Calculated properties

formula & space group & theory & result \\
\hline
ordered GeS0.5Se0.5 & R-3m, #166 & GGA-PBE & unit cell volume (hexagonal axes, 12 atoms) 256.4 Å³ \\
SiCO4 & Cc, #9 & MACE-MPA-0 (machine-learned potential) & unit cell volume 266.6 Å³; number of atoms in the cell 24 \\
K2SrZn2S4 & C2/m & GGA-PBEsol & unit cell volume 445.8 Å³; number of atoms in the cell 18 \\
NiIrZnGa & R3m, #160 & r²SCAN & unit cell volume (hexagonal axes) 307.9 Å³; number of atoms in the cell 24 \\
alpha-Hf & - & LAK & unit cell volume 46.73 Å³; number of atoms in the cell 2 \\
Ag3TiF9 & Cc, #9 & r²SCAN & unit cell volume 797.7 Å³; number of formula units Z 4 \\
ThRhSn & P-62m, #189 & r²SCAN & unit cell volume 203.1 Å³; number of formula units Z 3 \\
Cr2NbMoN4 & P3m1, #156 & MACE-MPA-0 (machine-learned potential) & unit cell volume 76.02 Å³; number of formula units Z 1 \\